| Formula | Space group | Functional | Remark | Result |
|---|---|---|---|---|
| Ir3Ge7-type trimolybdenum heptaantimonide | - | r2SCAN | - | total magnetic moment per formula unit 0.00 μB |
| Zr6Co16Ga6Al | Fm-3m | PBE | another spin order may be lower | magnetic moment 5.60 μB per formula unit |
| sodium silver cadmium sulfide NaAgCdS2 | P3m1 | r2SCAN | - | total magnetic moment 0.00 μB/formula unit |
| Li2CuP2 | Immm | r2SCAN | - | magnetic moment 0.00 μB per formula unit |
| K-Au compound KAu2 | Fd-3m | PBEsol | - | total magnetic moment 0.00 μB per formula unit |
| Sr2ZrRuO6 | P4/mmm | LAK | not the ground state; doubtful | total spin moment 2.05 μB per formula unit |
| Pt-Pd-Ni compound Pt2PdNi3 | P3m1 | HSE12 | another spin order may be lower | net magnetic moment per formula unit 4.45 μB |
| nickel orthovanadate (Ni3V2O8) | Cmce | vdW-DF3-opt2 | in its own antiferromagnetic order | net moment per formula unit 0.00 μB |